Simulation summary

r2SCAN+rVV10 with HSE06 band edges predicts that Pnma SrHfO3(010) on P-42m AgIn5Se8(001) has a valence band offset (SrHfO3 relative to AgIn5Se8) of -0.427 eV and a conduction band offset (SrHfO3 relative to AgIn5Se8) of 4.13 eV.
r²SCAN gives ZnPtCaGe2 (space group I-4m2, No. 119) an absorption cross section per unit volume of a small sphere in water from 400 to 700 nm of 14 μm²/μm³ and an absorption cross section per unit volume of a small sphere in water from 700 to 1350 nm of 9.4 μm²/μm³.
r2SCAN+U+rVV10 predicts that TiZnCsCl6 (space group C2, No. 5) has a number of 5p electrons per cesium atom in filled states of 6.0, a mean energy of the filled cesium 5p states measured from the valence band edge of -7.52 eV, a number of 3d electrons per zinc atom in filled states of 10, a mean energy of the filled zinc 3d states measured from the valence band edge of -6.22 eV, a number of 3d electrons per titanium atom in filled states of 2.4 and a mean energy of the filled titanium 3d states measured from the valence band edge of -2.40 eV.
GGA-PBEsol predicts that NiSrO3 (space group Pm-3m, No. 221) has a calculated electronic band gap of 0.00 eV.
r2SCAN+rVV10 predicts that Se73Ge27 glass (remark: a learned potential made the glass) has a dens. of 4.10 g/cm3.
r²SCAN predicts that WSc (space group P4/nmm, No. 129) has a product of resistivity and electron mean free path along the least favourable axis of 33.5 ×10⁻¹⁶ Ω m².
r2SCAN+rVV10 and r2SCAN gives Sr3Si2P4 (space group C2/c, No. 15) an average energy of the polar longitudinal-optic modes of 31 meV.
r²SCAN predicts that ScY4 (space group I4/mmm, No. 139) has a CIE L* of 76, a CIELAB a* of -2, a colour coordinate b* of 3 and a chroma in the CIE L*a*b* colour space of 4.
GGA-PBEsol gives Hg5MgSeTe5 (space group P3m1, No. 156) (-1.5% uniaxial strain along [1-100]) a ΔE vs. the undeformed cell of 0.771 meV atom⁻¹ and a uniaxial stress σ (positive in tension) of -0.540 GPa.
r²SCAN predicts that Pd12Mg3Sc (space group P4/mmm, No. 123) has a bulk modulus B of 147 GPa.
HSE predicts that a hydrogen–vacancy defect pair (H_i–V_N) in wurtzite AlN (remark: the atom fills the vacancy) has a metastable (+2/+1) double donor level above the valence band of 3.45 eV and a metastable (+2/+1) double donor level below the conduction band of 2.15 eV.
r²SCAN gives Au4Zn2Al (space group I4/mmm) (+1.6% biaxial strain in the (001) plane) a volume per atom of 17.1 Å³/atom.